Simulation summary

With r2SCAN, we obtain for the Ba-Ag-Ga compound BaAgGa3 (space group I4mm, no. 107) a shear elastic modulus of 28.5 GPa, a Young's modulus of 72.8 GPa, a Poisson ratio of 0.28, a calculated density of 6.57 g/cm³, a K of 54.1 GPa and an AU of 0.41. Calculations on Ba2Al3O6F (space group P-1) with r2SCAN yield a shear elastic modulus of 44.3 GPa, a Young's modulus of 113 GPa, a Poisson ratio of 0.27, a calculated density of 4.27 g/cm³, a K of 81.3 GPa and an AU of 0.12. Calculations on the zinc vanadium oxide Zn2V3O8 (space group P1, no. 1) with r2SCAN+U yield a shear elastic modulus of 51.8 GPa, a Young's modulus of 139 GPa, a Poisson ratio of 0.34, a calculated density of 4.85 g/cm³, a K of 148 GPa and an AU of 1.7. Calculations on the Mg-Pd-Al compound MgPd2Al (space group P4/mmm, no. 123) with r2SCAN yield a shear elastic modulus of 46.6 GPa, a Young's modulus of 126 GPa, a Poisson ratio of 0.35, a calculated density of 7.40 g/cm³, a K of 137 GPa and an AU of 2.2. With r2SCAN, we obtain for the Pd-Pt-In compound Pd4Pt2In (space group C2/m, no. 12) a shear elastic modulus of 57.4 GPa, a Young's modulus of 157 GPa, a Poisson ratio of 0.37, a calculated density of 14.2 g/cm³, a K of 194 GPa and an AU of 1.2. Calculations on the Ca-Pd-Bi compound CaPdBi (space group Pnma, no. 62) with r2SCAN+rVV10 yield a shear elastic modulus of 28 GPa and a Young's modulus of 74 GPa. With r2SCAN, we obtain for the lutetium aluminum silicide Lu2AlSi2 (space group Immm, no. 71) a shear elastic modulus of 67.3 GPa, a Young's modulus of 165 GPa, a Poisson ratio of 0.22, a calculated density of 7.62 g/cm³, a K of 98.9 GPa and an AU of 0.36. With r2SCAN+rVV10, we obtain for BeCdGe2As4 (space group I-4) a shear elastic modulus of 42 GPa and a Young's modulus of 104 GPa. With r2SCAN, we obtain for orthorhombic perovskite BiInO3 (space group Pna21, no. 33) a shear elastic modulus of 48 GPa and a Young's modulus of 126 GPa. Calculations on Ni2CrV3(PO4)6 (space group P1) with r2SCAN+U yield a shear elastic modulus of 60.7 GPa, a Young's modulus of 161 GPa, a Poisson ratio of 0.32, a calculated density of 3.50 g/cm³, a K of 151 GPa and an AU of 0.30. Calculations on ZnBeTe2 (space group Pmn21) with r2SCAN+rVV10 yield a shear elastic modulus of 32.6 GPa, a Young's modulus of 81.9 GPa, a Poisson ratio of 0.26, a calculated density of 5.45 g/cm³, a K of 56.1 GPa and an AU of 0.50. Calculations on the niobium telluride Nb3Te2 (space group P21/m, no. 11) with r2SCAN yield a shear elastic modulus of 47.0 GPa, a Young's modulus of 120 GPa, a Poisson ratio of 0.28, a calculated density of 7.85 g/cm³, a K of 90.5 GPa and an AU of 0.54.